Computed values

Task: estimate the r2SCAN result for LaRuIn₄ (No. 63).
Answer: ε_2^inter(0.5 eV) 78, ε_2^inter(0.75 eV) 54, ε_2^inter(1 eV) 38, ε_2^inter(1.25 eV) 30, ε_2^inter(1.5 eV) 24 and ε_2^inter(2 eV) 22